Simulation summary

formula & case & functional & remark & n-type SBH modulation by the interfacial dopant, relative to the undoped contact [eV] \\
\hline
Si(001)/HfSi2(010) heterointerface with Sb atoms occupying Si sites & at a coverage of 1.69 × 10¹⁴ atoms cm⁻² & HSE06 & an idealized interface; the same calculation in r2SCAN failed its lab check & -0.05 \\
Ge(001)/NiGe(010) heterointerface with Te atoms occupying Ge sites & at a coverage of 1.55 × 10¹⁴ atoms cm⁻² & HSE06 & a coarse k-mesh; a lone dopant may differ; an idealized interface; the same calculation in r2SCAN failed its lab check & -0.34 \\